r2SCAN+U predicts that Cs2Rb4ZnFeO5 (Cm) has a m*_h (∥ [101]) of 25 m₀. r²SCAN gives Rb2Li2PuO4 (C2/m) a m_h at 6° to [100] of 11 m₀.